| Crystal | Symmetry | Functional | max. abs. magnetic moment per Co atom (within atomic spheres) [Bohr magnetons] | max. abs. magnetic moment per Np atom (within atomic spheres) [Bohr magnetons] |
|---|---|---|---|---|
| rhombohedral Mg2CoNpO6 | R3 | HSE06 | 2.60 | 1.12 |